DFT results

CaCo2Zn (space group R3m) | r2SCAN meta-GGA | net magnetization: 0.66 μB per atom
Fr2PtO2 (space group I4/mmm, #139) | r2SCAN+rVV10 | net magnetization: 0.00 μB per atom
Sr2Ag2NiO2Se2 (space group I4/mmm) | r2SCAN meta-GGA | net magnetization: 0.19 μB per atom
Fr2Nd2MgCdPo6 (space group Amm2, #38) | r2SCAN+rVV10 (remark: 4f moments left out) | net magnetization: 0.00 μB per atom